Task: estimate the DFT-HSE06 result for a (100)-oriented surface of Ba₂Cu(BO₃)₂ (C2/m) (terminated by Ba over O, from the bulk band edges).
Answer: VBM depth below vacuum 4.5 eV

Q: What does DFT-PBEsol give for a (11-20)-oriented surface of CdZn₂Se₃ (P3m1) (4.1 Å slab)?
A: The VBM depth below vacuum is 5.8 eV.

Q: What does DFT-PBEsol give for a (110)-oriented surface of Cs₂MnCl₆ (Fm-3m) (10.7 Å slab)?
A: The VBM depth below vacuum is 6.7 eV.

Q: What does DFT-HSE06 give for a (010)-oriented surface of gadolinium disilicate (P2₁/c) (terminated by O (out of GdO) over half a plane of O, half a plane of O, Si, O, Gd (out of GdO) and GdSiO, from the bulk band edges)?
A: The VBM depth below vacuum is 8.7 eV.

Q: What does optB88-vdW give for the (010) surface of InGaAl3P5 (Imm2) (7.8 Å film)?
A: The VBM depth below vacuum is 5.6 eV.

Task: estimate the DFT-r2SCAN result for a (10-10)-oriented surface of BaSi₄O₉ (P321) (terminated by 2 O over O, from the bulk band edges).
Answer: VBM depth below vacuum 7.9 eV

Task: estimate the DFT-r2SCAN result for the (010) surface of SrCrO4 (P21/c) (ending in half a plane of O over O, SrCrO, O, O, SrCrO, O, 2 O and O, from the bulk band edges).
Answer: VBM depth below vacuum 7.6 eV

Q: What does DFT-r2SCAN give for a (201)-oriented surface of Zn₂Ti₃O₈ (P2₁/c)?
A: The VBM depth below vacuum is 7.5 eV.

Q: What does r²SCAN+U give for a (01-11)-oriented surface of Sr₃Cr₂MoO₉ (P-3m1) (terminated by Cr₂MoO₆ over Sr₃O₃, from the bulk band edges)?
A: The VBM depth below vacuum is 5.4 eV.

Q: What does PBEsol+D3(BJ) give for a 2D sheet of LiO₂Cl (P4₂/ncm) (1-layer)?
A: The VBM depth below vacuum is 4.4 eV.

Task: estimate the DFT-HSE06 result for a (110)-oriented surface of ordered MgSe₀.₇₅S₀.₂₅ (Pmn2₁) (terminated by MgS over MgSe, from the bulk band edges).
Answer: VBM depth below vacuum 6.8 eV

Q: What does DFT-r2SCAN give for a (001)-oriented surface of Cs₄NaSnWO₃F₉ (P2₁/m)?
A: The VBM depth below vacuum is 5.9 eV.

Q: What does DFT-r2SCAN give for a 2D sheet of titanium disulphide?
A: The VBM depth below vacuum is 6.1 eV.

Task: estimate the DFT-r2SCAN result for a (112)-oriented surface of AgBiF₄ (I4₁/amd) (terminated by F over F and AgBi, from the bulk band edges).
Answer: VBM depth below vacuum 6.5 eV

Task: estimate the r²SCAN+rVV10 result for a (010)-oriented surface of Mg₂ZnTe₃ (Cc).
Answer: VBM depth below vacuum 6.0 eV

Q: What does DFT-HSE06 give for a (110)-oriented surface of In₂SeS₂ (I4₁md) (terminated by In over half a plane of S and Se, from the bulk band edges)?
A: The VBM depth below vacuum is 6.4 eV.